[DFT (r2SCAN)] huntite-type yttrium gallium borate, (101̄1)-oriented surface, outermost layer O, subsurface O and B, from the bulk band edges: surface electron affinity = 2.08 eV
[mBEEF] Cr₂Co (space group No. 227), (111) in-plane biaxial strain of -1.5%, no out-of-plane cell relaxation (remark: doubtful: the average over energy may be far from the value at the Fermi level itself, and can even change the other way): density of states within about 0.2 eV of the Fermi level = 0.835 states/eV per atom
[AMSET without the carriers' screening of phonons (r2SCAN's bands fitted to HSE06's, with spin-orbit coupling)] InSnAsSe (space group R3m), temperature: 300, bands: hse06, carriers: electrons, doping: 19: mobility of electrons at 300 K by AMSET = 286 cm²/(V s), mobility of electrons at 300 K by AMSET along the second-best axis = 262 cm²/(V s), share of polar phonons in the pure crystal's scattering of electrons at 300 K = 86 %, rate at which polar phonons scatter electrons in the pure crystal at 300 K = 18.2 per ps, mobility with 10¹⁹ electrons per cm³ at 300 K by AMSET = 163 cm²/(V s), conductivity with 10¹⁹ electrons per cm³ at 300 K by AMSET = 261 S/cm
[PET-MAD-S 1.6 (machine-learned potential)] BeHg₂SSe₂ (space group No. 36): bulk modulus = 60 GPa
[HISS] Mo₂RhIr (space group No. 47): mean Fermi velocity = 7.949 10⁵ m/s
[DFT (r2SCAN)] Cu3Au4Al (space group I4/mmm): interband ε2 (3 eV) = 9.1, interband ε2 (5 eV) = 4.8
[DFT-LDA] BAlAs2 (space group Pmm2), -1.5% biaxial strain in the (001) plane (remark: doubtful: the gap is so narrow that the bands may be crossed or inverted): calculated smallest direct gap = 0.165 eV
[hybrid DFT (HSE06)] beta-gallia, oxygen-site nitrogen next to oxygen-site sulfur: transition level above valence band (+3/+1) = 1.27 eV, transition level below conduction band (+3/+1) = 2.91 eV, transition level above valence band (+1/-1) = 2.94 eV, transition level below conduction band (+1/-1) = 1.24 eV
[N12] W₂Mo₄AlGa (space group No. 2), chemically ordered, Pmmm: density of states within about 0.4 eV of the Fermi level = 0.455 states/eV per atom
[DFT (r2SCAN)] RhTiRuSe₄ (space group No. 8): log moment slope with log volume = 9.26, hydrostatic bulk modulus = 100 GPa
[r2SCAN+rVV10] Sr5PbTe6 (space group C2/m): energy above hull = 10 meV/atom, cohesive energy = 4.09 eV/atom, density = 5.33 g/cm³, formation energy with spin-orbit coupling = -1.747 eV/atom
[DD-r2SCANH with spin-orbit coupling] RaHfS3 (space group I4/mcm): calculated band gap = 1.97 eV
[HSE03] AgGaTe2 (space group R3m), on the lattice of AgInTe2: calculated band gap = 0.00 eV [experimental value: unstrained AgGaTe2 (chalcopyrite, I-42d): band gap = 1.32 eV (300 K)]
[r2SCAN+D3(BJ)] 1T-TiSSe, 2D sheet, 2 layers thick: cleavage energy = 0.43 J/m²
[r2SCAN+rVV10] RuPS (space group No. 14): volume = 15.1 Å³ per atom
[PBEsol+DMFT] TaFeNi2 (space group P4/mmm): largest lasting moment of a d shell in the paramagnet = 0.590 μB, largest instantaneous moment of a d shell = 1.791 μB, mass enhancement of the quasiparticles = 1.621
[N12] Sc4RuCo (space group I422), (100) surface, 12.5 Å film: work function = 2.39 eV
[DFT (r2SCAN)] MnTiVSe4 (space group Cm): energy above hull = 0.0 meV/atom, cohesive energy = 4.39 eV/atom, density = 5.47 g/cm³
[DFT (r2SCAN)] LaNiGa (space group No. 14), (010)-oriented surface, outermost layer Ni, subsurface LaGa: work function = 3.39 eV
[r2SCAN+rVV10] K4ZnP2S8 (space group P-1): electron density of states mass = 2.0 m_e, effective density of conduction states at 300 K = 7e+19 per cm³, distance to the next conduction band = 0.66 eV, hole mass = 5.3 m_e, hole density of states mass = 5.5 m_e, effective density of valence states at 300 K = 3.2e+20 per cm³
[DFT (r2SCAN)] Gd2CoGe2 (space group C2/m), (001) surface, ending in Gd over Ge: tensile surface stress averaged over directions = 1.6 N/m
[DFT (r2SCAN)] BaAg2TiF8 (space group P2/m), at 4 GPa: lowest optical phonon at the zone centre (negative if imaginary) = 47.05 cm⁻¹, mean electronic relative permittivity = 2.920, long-wavelength refractive index (mean over directions) = 1.709
[DFT (r2SCAN)] RbCu₂SnF₈ (space group No. 2): magnetisation = 0.062 T, spin polarisation at Fermi level = -100 %
[hybrid DFT (HSE06)] Cd₂Mg₆S₅Te₃ (space group No. 156): lattice constant a = 4.238 Å, lattice constant c = 27.82 Å, density = 3.507 g/cm³, mean distance to the nearest neighbour = 2.549 Å, shortest distance from Mg to its first shell of neighbours = 2.434 Å, longest distance from Mg to its first shell of neighbours = 2.796 Å
[r2SCAN+D3(BJ)] Ca₃MgO₄ (space group No. 65), +1.6% uniaxial deformation along [001], cell otherwise fixed: lowest optical phonon at the zone centre (negative if imaginary) = 118.7 cm⁻¹, mean electronic relative permittivity = 3.478, long-wavelength refractive index (mean over directions) = 1.865
[DFT (r2SCAN)] V2Se (space group C2/m): formation energy = -0.59 eV per atom
[HISS] Sr₆SiGeO₂ (space group No. 44), external pressure of 2 GPa: volume = 24.5 Å³ per atom
[DFT (r2SCAN)] SrAgGa₂Ge (space group No. 44): elastic constant (C11) = 103 GPa, elastic constant (C12) = 38.8 GPa, elastic constant (C13) = 39.1 GPa, elastic constant (C22) = 104 GPa, elastic constant (C23) = 36.1 GPa, elastic constant (C33) = 117 GPa
[DFT (r2SCAN)] SrCuSbOSe₂ (space group No. 11), (001)-oriented surface, outermost layer Cu, subsurface Se: tensile surface stress averaged over directions = -0.3 N/m
[hybrid DFT (HSE06)] VIn15Sb8P8 (space group C2): calculated band gap = 1.21 eV
[DFT (PBEsol)] NaLiRaSnSe₄ (space group No. 82), +3.6% uniaxial deformation along [001], cell otherwise fixed: static dielectric constant = 11.0
[r2SCAN+rVV10] an amorphous solid of 51.0% B2O3, 40.0% BaO, 9.0% Al2O3 by moles (remark: a learned potential made the glass): harmonic heat capacity (100 K) = 0.244 J/(g K), harmonic heat capacity (150 K) = 0.335 J/(g K), harmonic heat capacity (200 K) = 0.411 J/(g K), harmonic heat capacity (250 K) = 0.477 J/(g K), harmonic heat capacity (300 K) = 0.533 J/(g K), harmonic heat capacity (400 K) = 0.623 J/(g K)